rhombohedral MgPt<sub>4</sub>Ga<sub>4</sub> [R-3m] / r2SCAN, for the best-conducting or the mean polarisation / energy of the lowest plasmon for the best-conducting or the mean polarisation 15.78 eV
LaMg2Ni [Cmcm] / r²SCAN / density 4.58 g/cm³ / energy above competing phases -14 meV/atom / cohesive energy 3.21 eV/atom / states at Fermi level 0.61 per eV per atom
PdCuSn [I4/mmm] / PBEsol / calculated band gap 0.0 eV
tetragonal CaEu<sub>4</sub>Br<sub>4</sub>F<sub>6</sub> [I4/mmm] / r²SCAN (remark: the magnetic order is undecided) / largest atomic moment 6.77 μB / magnetisation 1.09 T / lead of parallel spins over the best other order 0.0 meV per magnetic atom
Cu<sub>2</sub>WS<sub>4</sub>, atomically thin sheet, +4% in-plane uniaxial strain perpendicular to the shortest lattice vector, other dimensions fixed / PBEsol / lowest optical phonon at the zone centre (negative if imaginary) 95.58 cm⁻¹
orthorhombic Ba<sub>2</sub>PtBi<sub>2</sub> [Imm2] / r2SCAN with spin-orbit coupling / mean spin splitting at the Fermi level in r2SCAN 152 meV
Sr2NiRhO6 [I4/m], double counting: following, kelvin: 600 / PBEsol+DMFT at 600 K / magnetic ions' share of the states at the poorer edge of the gap by DMFT, taken as 0 if there is no gap or a wide band sets it 19 %
tetragonal LiHoF<sub>4</sub> [I4<sub>1</sub>/a] / HSE06 (remark: 4f moments left out) / net moment 0.0 μB per atom [measured: saturation moment per atom = 1.16 μB (scheelite, 4.2 K)]
rhombohedral BeZnS<sub>2</sub> [R3m], +1% axial strain in the [0001] direction / PBEsol / mean transverse strain -0.227 %
tetragonal GaVO<sub>4</sub> [I4<sub>1</sub>md] / HSE06 / calculated band gap 2.0 eV
trigonal BaZn<sub>2</sub>P<sub>2</sub> [P-3m1] / r2SCAN+rVV10 / energy of formation -0.8 eV per atom
monoclinic RbLi4Br5 [C2, #5] / r²SCAN / density 2.96 g/cm³ / cohesive energy 3.12 eV/atom
trigonal Ti<sub>6</sub>Bi<sub>2</sub>N [P-3m1] / r²SCAN (remark: the magnetic order is undecided) / largest atomic moment 0.20 μB / magnetisation 0.00 T / size of the spin polarisation at Fermi level 0.0 % / lead of parallel spins over the best other order 0.0 meV per magnetic atom
r-BN, atomically thin sheet, 4 monolayers / r2SCAN+rVV10 / cleavage energy 0.4 J/m²
BaZnOSe [Pm], -3% biaxial strain in the (001) plane / PW91 / hole mass (harmonic mean over directions) 0.607 m_e
(001)-oriented beta-FeP<sub>4</sub> surface, 8.2-Å-thick slab / PBEsol (remark: doubtful) / surface energy 1.1 J/m²